## Ga<sub>5</sub>As<sub>3</sub>S<sub>3</sub> (Pmm2)
DFT (r2SCAN) results
hole effective mass along [100]: 0.11 m_0
c-axis hole mass m<sub>h</sub>,c: 0.63 m_0

## SrCo(SO<sub>4</sub>)<sub>2</sub> (R-3)
r2SCAN+U results
hole eff. mass (ab plane): 4.4 m_0

## Ba<sub>5</sub>Ru<sub>2</sub>O<sub>9</sub>Cl<sub>2</sub> (P6<sub>3</sub>/mmc)
DFT (r2SCAN) results
hole eff. mass (ab plane): 6.6 m_0

## Pt2GeO6 (C2/m)
r2SCAN+rVV10 results
hole effective mass m<sub>h</sub>* at 23° to the [101] axis: 0.98 m_0
hole effective mass along b: 6.1 m_0
hole effective mass m<sub>h</sub>* at 19° to the [10−1] axis: 13 m_0

## Na<sub>4</sub>NdHo<sub>3</sub>Te<sub>8</sub> (R-3m)
r2SCAN+rVV10 results
hole eff. mass (ab plane): 0.37 m_0
c-axis hole mass m<sub>h</sub>,c: 2.3 m_0

## SrMnPtO<sub>6</sub> (P312)
DFT (r2SCAN) results
hole eff. mass (ab plane): 8.9 m_0
c-axis hole mass m<sub>h</sub>,c: 19 m_0

## ULi2Cs3Cl9 (P-3m1)
r2SCAN+U results
hole eff. mass (ab plane): 16 m_0

## LaSAt (R-3m)
r2SCAN+rVV10 results
hole eff. mass (ab plane): 1.4 m_0
c-axis hole mass m<sub>h</sub>,c: 0.56 m_0

## Ni<sub>4</sub>O(PO<sub>4</sub>)<sub>2</sub> (P2<sub>1</sub>/c)
r2SCAN+U results
valence-band hole effective mass at an angle of 4° to c: 3.9 m_0
hole effective mass along b: 9.7 m_0
hole effective mass at 4° from the normal to the bc plane: 16 m_0

## C<sub>4</sub>H<sub>5</sub>NO<sub>3</sub> (P2<sub>1</sub>2<sub>1</sub>2<sub>1</sub>)
r2SCAN+rVV10 results
hole effective mass along [100]: 12 m_0
hole effective mass along b: 28 m_0
c-axis hole mass m<sub>h</sub>,c: 32 m_0

## SrAu2SiTe4 (I222)
r2SCAN+rVV10 results
c-axis hole mass m<sub>h</sub>,c: 0.21 m_0
hole effective mass along b: 0.39 m_0
hole effective mass along [100]: 2.0 m_0

## Ba3CeV2O9 (C2)
r2SCAN+U results
hole effective mass m<sub>h</sub>* at 7° to the [10−1] axis: 8.4 m_0
hole effective mass along b: 20 m_0
hole effective mass m<sub>h</sub>* at 12° to the [101] axis: 36 m_0